Within r2SCAN+rVV10 with independent particles and HSE06's gap, chalcostibite CuSbS2 (on the r2SCAN+rVV10 structure) is found to have an ion-clamped dielectric constant of 11.2.
Ba4AlSbO8 (Cmmm) was studied in HSE06, where its ion-clamped dielectric constant equals 3.75, its refractive index equals 1.94, its linear birefringence equals 0.009, its sub-bandgap reflectance equals 0.102 and its αe equals 24.5 Å³ per formula unit.
Cu2Ga2TeSe3 (C2) was studied in r2SCAN, where its ion-clamped dielectric constant equals 10.2, its ionic permittivity equals 2.35, its refractive index equals 3.20, its linear birefringence equals 0.050, its sub-bandgap reflectance equals 0.274 and its αe equals 33.4 Å³ per formula unit.
Within r2SCAN and r2SCAN+rVV10, 3R-MoSeS (R3m) is found to have an ion-clamped dielectric constant of 12.6, an ionic permittivity of 0.24, a refractive index of 3.55, a linear birefringence of 1.407, a sub-bandgap reflectance of 0.314 and an αe of 11.0 Å³ per formula unit.
Ba4TeS3 (Cmmm) was studied in HSE06, where its ion-clamped dielectric constant equals 4.58, its refractive index equals 2.14, its linear birefringence equals 0.009, its sub-bandgap reflectance equals 0.132 and its αe equals 36.6 Å³ per formula unit.
Within HSE06, Sr2EuSbO6 (P21/c) is found to have an ion-clamped dielectric constant of 3.66, a refractive index of 1.91, a linear birefringence of 0.010, a sub-bandgap reflectance of 0.098 and an αe of 16.2 Å³ per formula unit.
Cu2HgSiSe3S (Cm) was studied in r2SCAN, where its ion-clamped dielectric constant equals 10.5, its ionic permittivity equals 5.08, its refractive index equals 3.23, its linear birefringence equals 0.228, its sub-bandgap reflectance equals 0.278 and its αe equals 31.4 Å³ per formula unit.
Ba2Mn2OSe2F2 (I4/mmm) was studied in r2SCAN and HSE06, where its ion-clamped dielectric constant equals 4.59, its ionic permittivity equals 13.5, its refractive index equals 2.14, its linear birefringence equals 0.204, its sub-bandgap reflectance equals 0.132 and its αe equals 23.3 Å³ per formula unit.
KYb(BH4)4 (C2/c) was studied in HSE06, where its ion-clamped dielectric constant equals 2.28, its refractive index equals 1.51, its linear birefringence equals 0.002, its sub-bandgap reflectance equals 0.041 and its αe equals 17.7 Å³ per formula unit.
Within HSE06, Sr6CuRu2O12 (C2/m) is found to have an ion-clamped dielectric constant of 4.93, a refractive index of 2.22, a linear birefringence of 0.128, a sub-bandgap reflectance of 0.143 and an αe of 39.2 Å³ per formula unit.
Within PBEsol+U, the silver rhodium fluoride AgRhF5 (C2/c) is found to have an ion-clamped dielectric constant of 3.54, an ionic permittivity of 3.26, a refractive index of 1.88, a linear birefringence of 0.089, a sub-bandgap reflectance of 0.094 and an αe of 11.3 Å³ per formula unit.
Within r2SCAN+U and HSE06, the yttrium bismuth iron oxide YBiFe2O6 (R3) is found to have an ion-clamped dielectric constant of 5.69, an ionic permittivity of 25.7, a refractive index of 2.39, a linear birefringence of 0.111, a sub-bandgap reflectance of 0.168 and an αe of 17.5 Å³ per formula unit.
Within HSE06, Ga2TeSe2 (I41md) is found to have an ion-clamped dielectric constant of 6.24, a refractive index of 2.50, a linear birefringence of 0.082, a sub-bandgap reflectance of 0.183 and an αe of 21.5 Å³ per formula unit.
In experiments on Sr2Nb2O7 (Cmc21), the refractive index is 2.16 (at 589 nm, middle principal value). the strontium niobium oxide Sr2Nb2O7 (Cmcm) was studied in r2SCAN (remark: has imaginary modes), where its ion-clamped dielectric constant equals 4.51, its refractive index equals 2.12, its linear birefringence equals 0.123, its sub-bandgap reflectance equals 0.129, its αe equals 19.8 Å³ per formula unit and its highest longitudinal-optic (LO) polar mode frequency equals 859 1/cm.
Within HSE06, BaAl2Se4 (Cccm) is found to have an ion-clamped dielectric constant of 4.74, a refractive index of 2.18, a linear birefringence of 0.123, a sub-bandgap reflectance of 0.137 and an αe of 26.5 Å³ per formula unit.
Within HSE06, MnSn2(BO3)2 (C2/m) is found to have an ion-clamped dielectric constant of 4.32, a refractive index of 2.08, a linear birefringence of 0.176, a sub-bandgap reflectance of 0.123 and an αe of 18.1 Å³ per formula unit.